Simulation summary

C18H10Cl2O2 in P-1 by r2SCAN+rVV10 -> conduction-band effective mass 6.10 m₀
In-Ga-Sn compound In5Ga4Sn2 in C2/m by DFT (r2SCAN) -> dNN(Ga–Ga) 2.67 Å, closest Ga–Sn contact distance 2.77 Å, closest In–Ga contact distance 2.86 Å, dNN(In–In) 3.07 Å
Co-Au compound CoAu3 in R-3m by PET-OMat-S (machine-learned potential) (remark: without LO-TO splitting) -> ω_max(Γ) 215 1/cm
wurtzite AlN in P63mc, Ca on Al's site next to Ga on Al's site by hybrid DFT (HSE06) -> (+/0) defect level above the top of the valence band 0.47 eV, (+/0) defect level below the bottom of the conduction band 5.13 eV, (0/-) defect level above the top of the valence band 1.08 eV, (0/-) defect level below the bottom of the conduction band 4.52 eV
strontium copper niobium oxide Sr3CuNb2O9 in C2/m by DFT (r2SCAN) -> enthalpy of formation -2.87 eV atom⁻¹
Im-3m Cs(100) deposited on Pm-3m RbCaF3(100) by r2SCAN+rVV10 -> shortest interatomic distance across the interface 3.17 Å, dipole-induced potential shift at the interface 1.19 eV
cesium lead mercury chloride Cs3PbHg2Cl9 in P-3m1 by r2SCAN+rVV10 -> distance to the convex hull 7 meV per atom, E_coh per atom 2.86 eV atom⁻¹, ρ 4.70 g/cc, formation enthalpy with spin-orbit coupling -1.584 eV atom⁻¹
Ba-Pd-Pt-Au compound Ba6PdPt2Au in R3 by DFT (r2SCAN) -> volume 40.5 Å3/atom
WMoS3Se in P2/m, nanosheet, 2-layer-thick film by HSE12s -> surface electron affinity χ 4.25 eV
strontium indium tantalum oxide Sr2InTaO6 in C2/m, lithium on the strontium site (Li_Sr) by r2SCAN with HSE06 band edges -> no. of unpaired electrons for defect charge +2 1, no. of unpaired electrons for defect charge +1 0.00, no. of unpaired electrons for defect charge 0 1, no. of unpaired electrons for defect charge -1 0.00
Dy(HCO2)3 in R3m by DFT (r2SCAN) -> peak center of the strongest Raman line 3067 1/cm, percent of the area under the Raman spectrum due to the strongest band 27, differential Raman cross section per unit volume of the strongest line 99 ×10⁻⁹ per cm per sr, total Raman efficiency S_tot 360 ×10⁻⁹ per cm per sr, average electronic contribution to the dielectric constant 2.97
MgGa2TeO6 in C2/c, conduction electrons by HSE06 + SOC -> thermopower at 900 K for a doping level of 1e+18 cm⁻³ -664 uV/K, thermopower at 900 K for a doping level of 1e+19 cm⁻³ -465 uV/K, thermopower at 900 K for a doping level of 1e+20 cm⁻³ -270 uV/K, thermopower at 900 K for a doping level of 1e+21 cm⁻³ -94 uV/K